[Boltzmann equation in r2SCAN] Li2GeO3 in Cmc21, temperature: 1000: average frequency-normalised phonon linewidth at 1000 K (Boltzmann transport, r2SCAN) = 7.77 %